We ran r²SCAN on Ni2In-type calcium difluoride and found that its cell volume (6 atoms) is 72.06 Å³ and its volume per atom is 12.01 Å³.
We ran PET-OMat-S (machine-learned potential) on TaSiP [P4/nmm, no. 129] and found that its cell volume is 91.20 Å³, its number of atoms in the cell is 6 and its volume per atom is 15.20 Å³.
We ran r²SCAN on Pb$_2$SnS$_4$ [Pbam, no. 55] and found that its cell volume is 367.2 Å³, its number of formula units Z is 2 and its volume per atom is 26.23 Å³.
We ran MACE-MPA-0 (machine-learned potential) on W$_3$Pt [Pm$\bar{3}$m, no. 221] and found that its cell volume is 62.90 Å³ and its number of atoms in the cell is 4.
We ran r²SCAN on ZrTi6Ta [P-6m2] and found that its cell volume is 145.0 Å³, its number of atoms in the cell is 8 and its volume per atom is 18.13 Å³.
We ran SCAN on diamond cubic elemental tin and found that its cell volume is 282.0 Å³, its number of atoms in the cell is 8 and its volume per atom is 35.25 Å³.
When Al$_3$B$_8$ [Fmmm, no. 69] is calculated with r²SCAN, the cell volume (44 atoms) is 389.8 Å³.
When W3MoRu2 [Cmmm] is calculated with HSE06, the cell volume is 180.0 Å³ and the number of formula units Z is 2.
When Sr$_4$La$_2$Co$_2$TiO$_{11}$ [Immm, no. 71] is calculated with r²SCAN, the cell volume (40 atoms) is 556.0 Å³.
We ran r²SCAN on CaIn$_4$Sb$_2$ [C2/m, no. 12] and found that its cell volume is 384.2 Å³, its number of formula units Z is 2 and its volume per atom is 27.44 Å³.
When D03 TaW$_3$ is calculated with r²SCAN, the cell volume (Z = 4) is 261.0 Å³.
We ran SCAN on ScAuTe2 [R-3m] and found that its cell volume (hexagonal axes, 12 atoms) is 388.1 Å³.
When CsCl-type AgCd is calculated with r²SCAN, the cell volume is 37.42 Å³ and the number of formula units Z is 1.
We ran HSE06 on VCr$_3$B$_2$ [Fmm2, no. 42] and found that its cell volume (Z = 4) is 224.4 Å³.
When InGaSe$_2$ [P4/nbm, no. 125] is calculated with PBEsol, the cell volume is 391.7 Å³ and the number of formula units Z is 4.
We ran PET-OMat-S (machine-learned potential) on Ni (nickel) [Fm$\bar{3}$m, no. 225] and found that its cell volume (4 atoms) is 43.06 Å³.
We ran r²SCAN on Ba$_2$CaZn$_3$F$_{12}$ [R$\bar{3}$m, no. 166] and found that its cell volume (hexagonal axes) is 770.0 Å³ and its number of formula units Z is 3.
We ran r²SCAN on seligmannite PbCuAsS$_3$ and found that its cell volume (24 atoms) is 557.5 Å³.
When alpha-gallium sesquioxide is calculated with r²SCAN, the cell volume (hexagonal axes, Z = 6) is 289.2 Å³.
When geikielite (magnesium titanium trioxide) [R$\bar{3}$, no. 148] is calculated with PET-OMat (a learned potential that was trained on PBE), at its own relaxed structure and not DFT's, the cell volume (hexagonal axes) is 316.5 Å³ and the number of atoms in the cell is 30.
We ran r²SCAN on Co$_5$Al$_4$Pb [P4/mmm, no. 123] (remark: doubtful) and found that its cell volume (10 atoms) is 125.9 Å³ and its volume per atom is 12.59 Å³.
We ran r²SCAN on Ni$_4$GeTe$_7$ [P3m1, no. 156] and found that its cell volume is 279.5 Å³ and its number of formula units Z is 1.
We ran r2SCAN+rVV10 on LiTl$_3$Ce$_2$Se$_6$ [C2/m, no. 12] and found that its cell volume (24 atoms) is 684.5 Å³ and its volume per atom is 28.52 Å³.
When Tl$_2$Ga$_2$AlSb$_5$ [R3m, no. 160] is calculated with PBEsol, the cell volume (hexagonal axes) is 954.3 Å³, the number of atoms in the cell is 30 and the volume per atom is 31.81 Å³.